{"formula": "beta-BaZn2As2", "sg": "I4/mmm", "case": "(103) surface", "xc": "r2SCAN+rVV10", "surface ionization potential [eV]": 3.87}
{"formula": "C14H12BClN2O2", "sg": "C2/m", "xc": "r2SCAN+rVV10", "mean atoms-in-molecules (AIM) charge on C [e]": 0.11, "mean atoms-in-molecules (AIM) charge on H [e]": 0.17, "mean atoms-in-molecules (AIM) charge on B [e]": 2.30, "mean atoms-in-molecules (AIM) charge on O [e]": -1.47, "mean atoms-in-molecules (AIM) charge on N [e]": -1.32, "mean atoms-in-molecules (AIM) charge on Cl [e]": -0.27}
{"formula": "Mg₄Ag₂In₅", "sg": "P2/m", "xc": "r²SCAN", "Fermi-level density of states [per eV per atom]": 0.31}
{"formula": "AgPd(IO₃)₃", "sg": "P1̄", "case": "on the r2SCAN structure", "xc": "B3LYP", "remark": "it relaxed far from the starting structure", "calculated minimum direct energy gap [eV]": 3.64}